compound; space group; case; functional; remark; result
Nb contact to CdSe(10-10); -; -; r2SCAN with HSE06 band edges; "this method failed a lab check: a barrier's change between two contacts on one III–V crystal; this method failed a lab check: a barrier's change between two nitrides or other such compounds on Si or Ge"; "Schottky barrier to the conduction band -0.36 eV; Schottky barrier to the valence band 1.78 eV"
CoRhYP2; I-4m2; cell parameters taken from CaRhCoP2; hybrid DFT (HSE06); without LO-TO splitting; highest-frequency Γ mode without LO–TO splitting 412 cm⁻¹
Pd3AgO6; Cmmm; -; hybrid DFT (HSE06); -; "max. abs. magnetic moment per Ag atom (within atomic spheres) 0.48 μ_B; max. abs. magnetic moment per O atom (within atomic spheres) 0.24 μ_B"
CuNi4Fe5; P-1; -; DFT (r2SCAN); -; mean atomic volume 11.3 Å³ per atom